{"compound": "BaCu2SiSe4", "space_group": "I222", "method": "hybrid DFT (HSE06)", "conventional cell volume [Å³]": 408.0, "number of atoms in the cell": 16}
{"compound": "Co8Fe4Si3Ge", "space_group": "Pm-3m, No. 221", "method": "r2SCAN-L", "cell volume (16 atoms) [Å³]": 179.0}
{"compound": "AlInSi2S6", "space_group": "Cm, No. 8", "method": "HSE06+D3(BJ)", "conventional cell volume (20 atoms) [Å³]": 400.7}
{"compound": "ScCu2Ga4", "space_group": "R-3m, No. 166", "method": "hybrid DFT (HSE06)", "unit cell volume (hexagonal axes, 21 atoms) [Å³]": 337.7}
{"compound": "AgBiO2", "space_group": "P4mm, No. 99", "method": "DFT (PBEsol)", "unit-cell volume [Å³]": 59.57, "number of formula units Z": 1}
{"compound": "PrPdCd", "space_group": "P-62m, No. 189", "method": "DFT (r2SCAN)", "unit cell volume (9 atoms) [Å³]": 209.4}
{"compound": "LiCu4FeO8", "space_group": "C2/m", "method": "DFT (r2SCAN)", "unit cell volume (Z = 2) [Å³]": 271.6}
{"compound": "BaCa(NO3)4", "space_group": "I-4", "method": "DFT (r2SCAN)", "cell volume V [Å³]": 480.2, "number of atoms in the cell": 36, "volume per atom [Å³]": 13.34}
{"compound": "Au2AgSi", "space_group": "R-3m, No. 166", "method": "DFT (LDA)", "unit cell volume (hexagonal axes) [Å³]": 193.1, "number of atoms in the cell": 12}
{"compound": "Cs3TaSe4", "space_group": "I-42m, No. 121", "method": "hybrid DFT (HSE06)", "unit cell volume (16 atoms) [Å³]": 821.3, "volume per atom [Å³]": 51.33}
{"compound": "Mn2SnBr6", "space_group": "C2/m, No. 12", "method": "r2SCAN+U+rVV10", "cell volume (Z = 2) [Å³]": 529.7}
{"compound": "ZnGeAs2", "space_group": "P-4m2, No. 115", "method": "DFT (r2SCAN)", "volume of the unit cell (4 atoms) [Å³]": 90.10}
{"compound": "FeIr2Zn", "space_group": "Fm-3m", "method": "DFT (r2SCAN)", "volume of the conventional unit cell [Å³]": 215.2, "number of atoms in the cell": 16}
{"compound": "La2SbO2", "space_group": "I4/mmm, No. 139", "method": "DFT (r2SCAN)", "unit-cell volume [Å³]": 230.2, "number of atoms in the cell": 10, "volume per atom [Å³]": 23.02}
{"compound": "LaRu3C", "space_group": "Pm-3m", "method": "r2SCAN+rVV10", "volume of the unit cell (5 atoms) [Å³]": 73.95}
{"compound": "Th2S5", "space_group": "Pbcn, No. 60", "method": "DFT (r2SCAN)", "volume of the conventional unit cell [Å³]": 600.9, "number of atoms in the cell": 28}
{"compound": "BaAuCuGe2", "space_group": "I-4m2, No. 119", "method": "DFT (r2SCAN)", "volume of the unit cell (10 atoms) [Å³]": 215.0}
{"compound": "ZrMn6GaPb5", "space_group": "P-6m2, No. 187", "method": "HSE12s", "remark": "not the ground state", "conventional cell volume [Å³]": 289.9, "number of atoms in the cell": 13}
{"compound": "Cs2AgPbF6", "space_group": "Fm-3m, No. 225", "method": "DFT (PBEsol)", "unit-cell volume (Z = 4) [Å³]": 773.0}
{"compound": "SrCr2O4", "space_group": "P21/m", "method": "r2SCAN+U", "cell volume (14 atoms) [Å³]": 168.7}
{"compound": "RbKCd2Sb2", "space_group": "P-3m1, No. 164", "method": "BEEF-vdW", "cell volume [Å³]": 231.0, "number of formula units Z": 1}
{"compound": "Ge2HfZrO6", "space_group": "P4/mmm, No. 123", "method": "MACE-MPA-0 (machine-learned potential)", "unit-cell volume [Å³]": 141.2, "number of formula units Z": 1}
{"compound": "CaMg5", "space_group": "Cmmm, No. 65", "method": "DFT (r2SCAN)", "unit cell volume (Z = 2) [Å³]": 304.7}
{"compound": "cuprite Cu2O", "method": "DFT (r2SCAN)", "volume of the conventional unit cell (6 atoms) [Å³]": 77.28}
{"compound": "Cu", "space_group": "Fm-3m", "method": "DFT (PBEsol)", "cell volume [Å³]": 45.43, "number of atoms in the cell": 4, "volume per atom [Å³]": 11.36}
{"compound": "IrSn", "space_group": "Cmcm, No. 63", "method": "BEEF-vdW", "cell volume (Z = 4) [Å³]": 161.7}
{"compound": "MgAlP8", "space_group": "P-1", "method": "DFT (r2SCAN)", "volume of the unit cell [Å³]": 182.8, "number of formula units Z": 1}
{"compound": "ZrCr2SiC4", "space_group": "P3m1", "method": "MACE-MPA-0 (machine-learned potential)", "conventional cell volume (8 atoms) [Å³]": 90.81}
{"compound": "ZrAuGa", "space_group": "F-43m, No. 216", "method": "SevenNet-l3i5 (machine-learned potential)", "volume of the conventional unit cell [Å³]": 254.7, "number of atoms in the cell": 12}
{"compound": "Mg2InAsN4", "space_group": "Pmn2_1, No. 31", "method": "PET-OMat-S (machine-learned potential)", "unit cell volume (16 atoms) [Å³]": 211.1, "volume per atom [Å³]": 13.19}
{"compound": "CsPbIBr2", "space_group": "P4/mmm", "method": "r2SCAN+D3(BJ)", "unit cell volume (Z = 1) [Å³]": 220.8}
{"compound": "Rb3LiBr4", "space_group": "R-3c, No. 167", "method": "r2SCAN+rVV10", "unit cell volume (hexagonal axes, 48 atoms) [Å³]": 1721}